Calculated properties

Task: estimate the PBEsol result for Cr1 Fe1 Te2 in P-3m1.
Answer: volume of the unit cell (Z = 1) 74.07 Å³

Q: What does r2SCAN give for KMn3Sb4 in P-3m1?
A: The volume of the unit cell is 205.1 Å³ and the number of atoms in the cell is 8.

Q: What does PBE give for Hf1 O8 Zr3 in C222?
A: The volume of the unit cell is 348.8 Å³, the number of formula units Z is 2 and the volume per atom is 14.53 Å³.

Task: estimate the r2SCAN result for Hg3 La2 Pt3 in Amm2.
Answer: volume of the unit cell (16 atoms) 369.4 Å³ and volume per atom 23.09 Å³